Compound  Symmetry  Functional  Result
ordered Sn0.4Ge0.6Se  Immm  vdW-DF2  unit cell volume (20 atoms) 560.2 Å³; volume per atom 28.01 Å³
Y3Au  Cmcm  MACE-MPA-0 (machine-learned potential)  unit cell volume 455.3 Å³; number of atoms in the cell 16; volume per atom 28.45 Å³
cubic Li3Sb  -  DFT (LDA)  cell volume V (16 atoms) 264.0 Å³
tetragonal BaTiO3  -  DFT (PBEsol)  cell volume V (5 atoms) 63.76 Å³
CrB-type HfAl  -  PET-OMat-S (machine-learned potential)  unit cell volume 152.3 Å³; number of atoms in the cell 8; volume per atom 19.04 Å³
BaRhCoAs2  F222  SOGGA  unit cell volume (Z = 4) 388.8 Å³; volume per atom 19.44 Å³
AgCrSnS4  P2/m  PET-OMat-S (machine-learned potential)  conventional cell volume (7 atoms) 148.9 Å³
HfTi3Si4  Pm  PET-OMAD-S (machine-learned potential)  volume of the unit cell (8 atoms) 120.8 Å³; volume per atom 15.10 Å³
Hf2TaAlC4  Pmmm  DFT (PBEsol)  unit cell volume (8 atoms) 90.98 Å³
Rb4AuH3  Fmmm  DFT (PBEsol)  volume of the unit cell (Z = 8) 1895 Å³; volume per atom 29.62 Å³
Sc2GeS  I4_1/amd  DFT (r2SCAN)  conventional cell volume 310.6 Å³; number of formula units Z 4
TeO2  Pnma  r2SCAN+D4  conventional cell volume (12 atoms) 172.3 Å³